Computed values

Crystal  Space group  Functional  Remark  Result
SrNb2O6  P-31m  r²SCAN  has imaginary modes; without LO-TO splitting  highest Γ-point phonon frequency 743 cm⁻¹
AlPOTeSe2  P1  r²SCAN  -  calculated energy gap 1.66 eV